Computed values

We ran DFT-PBEsol on orthorhombic ordered Cd₀.₂₅Zn₀.₇₅Se₀.₂₅Te₀.₇₅ [Pmm2] (remark: doubtful) and found that its mean electronic dielectric constant ε_∞ is 8.811 and its directionally averaged long-wavelength refractive index is 2.968.

We ran DFT-PBEsol on NaAlS2 [C2/c] and found that its mean electronic dielectric constant ε_∞ is 4.287 and its directionally averaged long-wavelength refractive index is 2.071.

We ran DFT-PBEsol on tetragonal CdCaK₂Sb₂ [P4̄m2] (remark: doubtful) and found that its mean electronic dielectric constant ε_∞ is 8.804, its average lattice thermal conductivity at 300 K is 1.416 W/(m·K), its κ_lat ⊥ c at 300 K is 1.717 W/(m·K), its phonon thermal conductivity along the c-axis at 300 K is 0.813 W/(m·K), its isotopically pure lattice thermal conductivity κ_pure at 300 K, averaged over x, y and z is 1.424 W/(m·K) and its directionally averaged long-wavelength refractive index is 2.967.

We ran DFT-PBEsol on orthorhombic TaScO₄ [Cmmm] and found that its mean electronic dielectric constant ε_∞ is 5.354 and its directionally averaged long-wavelength refractive index is 2.314.

When cubic TiCs₂I₆ is calculated with DFT-PBEsol (remark: doubtful), the mean electronic dielectric constant ε_∞ is 6.155 and the directionally averaged long-wavelength refractive index is 2.481.

When hexagonal MgBaPH [P6₃mc] (biaxial ε_∥ = -3%, (0001) plane) is calculated with EV93, the mean electronic dielectric constant ε_∞ is 6.143 and the directionally averaged long-wavelength refractive index is 2.478.

We ran DFT-PBEsol on orthorhombic Cu₂SiTe₃ [Cmc2₁] (remark: doubtful) and found that its mean electronic dielectric constant ε_∞ is 15.30, its average lattice thermal conductivity at 300 K is 7.697 W/(m·K), its isotopically pure lattice thermal conductivity κ_pure at 300 K, averaged over x, y and z is 7.892 W/(m·K) and its directionally averaged long-wavelength refractive index is 3.911.

When Ag2CdThTe4 [P2/m] is calculated with DFT-r2SCAN (remark: doubtful), the mean electronic dielectric constant ε_∞ is 12.55 and the directionally averaged long-wavelength refractive index is 3.542.

We ran DFT-PBEsol on Ag2AlGaSSe3 [P1] (remark: doubtful) and found that its mean electronic dielectric constant ε_∞ is 8.046 and its directionally averaged long-wavelength refractive index is 2.837.

We ran HLE16 on rhombohedral YSr₂SbO₆ [R3̄] and found that its mean electronic dielectric constant ε_∞ is 3.502, its directionally averaged long-wavelength refractive index is 1.871 and its n_e − n_o is -0.026.

We ran AM05 on Na4Be4As3P [I4mm] and found that its mean electronic dielectric constant ε_∞ is 8.177 and its directionally averaged long-wavelength refractive index is 2.860.

We ran DFT-PBEsol on orthorhombic CdBeSeTe [Pmm2] (remark: doubtful) and found that its mean electronic dielectric constant ε_∞ is 7.837 and its directionally averaged long-wavelength refractive index is 2.799.

When rhombohedral TlBa₂AgI₆ [R3] (using the KBa₂TlI₆ cell parameters) is calculated with DFT-r2SCAN, the mean electronic dielectric constant ε_∞ is 3.439, the directionally averaged long-wavelength refractive index is 1.854 and the n_e − n_o is -0.019.

When AgCuCdSiS4 [I-4] is calculated with DFT-PBEsol (remark: doubtful), the mean electronic dielectric constant ε_∞ is 7.637, the average lattice thermal conductivity at 300 K is 1.865 W/(m·K), the κ_lat ⊥ c at 300 K is 2.015 W/(m·K), the phonon thermal conductivity along the c-axis at 300 K is 1.564 W/(m·K), the isotopically pure lattice thermal conductivity κ_pure at 300 K, averaged over x, y and z is 1.874 W/(m·K) and the directionally averaged long-wavelength refractive index is 2.764.

When monoclinic AgCuMg₂Cs₂Se₄ [C2/m] is calculated with DFT-PBEsol, the mean electronic dielectric constant ε_∞ is 5.139 and the directionally averaged long-wavelength refractive index is 2.267.

When tetragonal NaCl₂ [I4/mmm] is calculated with HLE16, the mean electronic dielectric constant ε_∞ is 2.328, the directionally averaged long-wavelength refractive index is 1.526 and the n_e − n_o is 0.456.